Calculated properties

Task: estimate the r2SCAN result for O3SY3 (R-3) (600 K).
Answer: phonon frequency below which 50% of the heat is carried 72 cm⁻¹ and phonon frequency below which 90% of the heat is carried 163 cm⁻¹

Task: estimate the r²SCAN+U result for GaMoO3 (C2/c) (at 600 K).
Answer: phonon frequency below which 50% of the heat is carried 59 cm⁻¹ and phonon frequency below which 90% of the heat is carried 173 cm⁻¹

Task: estimate the r²SCAN+U result for CrO3V (R3c) (300 K).
Answer: phonon frequency below which 50% of the heat is carried 115 cm⁻¹ and phonon frequency below which 90% of the heat is carried 266 cm⁻¹

Task: estimate the r²SCAN+U+rVV10 result for As2BFeO6 (C2/c) (300 K).
Answer: phonon frequency below which 50% of the heat is carried 57 cm⁻¹ and phonon frequency below which 90% of the heat is carried 228 cm⁻¹

Q: What does r²SCAN+rVV10 give for Al2BiP (I-42d) (300 K)?
A: The phonon frequency below which 50% of the heat is carried is 32 cm⁻¹ and the phonon frequency below which 90% of the heat is carried is 64 cm⁻¹.

Task: estimate the r2SCAN result for InO8RbSe2 (R-3) (300 K).
Answer: phonon frequency below which 50% of the heat is carried 38 cm⁻¹

Task: estimate the r2SCAN result for copper(II) tungstate (P-1) (300 K).
Answer: phonon frequency below which 50% of the heat is carried 50 cm⁻¹ and phonon frequency below which 90% of the heat is carried 179 cm⁻¹

Q: What does r2SCAN give for O9P2Sr2Te (P-1) (600 K)?
A: The phonon frequency below which 50% of the heat is carried is 45 cm⁻¹ and the phonon frequency below which 90% of the heat is carried is 291 cm⁻¹.

Q: What does r2SCAN give for CaTi2O4-type magnesium aluminum oxide (300 K)?
A: The phonon frequency below which 50% of the heat is carried is 152 cm⁻¹ and the phonon frequency below which 90% of the heat is carried is 410 cm⁻¹.

Task: estimate the r2SCAN result for AlPS3Se (P1) (300 K).
Answer: phonon frequency below which 50% of the heat is carried 49 cm⁻¹ and phonon frequency below which 90% of the heat is carried 122 cm⁻¹

Task: estimate the r2SCAN result for AgC4Mg3O12 (C2) (300 K).
Answer: phonon frequency below which 50% of the heat is carried 66 cm⁻¹ and phonon frequency below which 90% of the heat is carried 225 cm⁻¹

Q: What does r2SCAN give for AlFeNbRu (F-43m) (300 K)?
A: The phonon frequency below which 50% of the heat is carried is 126 cm⁻¹ and the phonon frequency below which 90% of the heat is carried is 245 cm⁻¹.

Task: estimate the r2SCAN result for triclinic zinc molybdenum oxide (300 K).
Answer: phonon frequency below which 50% of the heat is carried 39 cm⁻¹

Q: What does r2SCAN give for Ge2Y (Cmmm) (300 K)?
A: The phonon frequency below which 50% of the heat is carried is 62 cm⁻¹ and the phonon frequency below which 90% of the heat is carried is 143 cm⁻¹.

Task: estimate the r2SCAN result for disodium metasilicate (Cmc21) (300 K).
Answer: phonon frequency below which 50% of the heat is carried 77 cm⁻¹ and phonon frequency below which 90% of the heat is carried 240 cm⁻¹

Task: estimate the r²SCAN+U result for Ba2Mn2O5 (Pbam) (at 300 K).
Answer: phonon frequency below which 50% of the heat is carried 63 cm⁻¹ and phonon frequency below which 90% of the heat is carried 230 cm⁻¹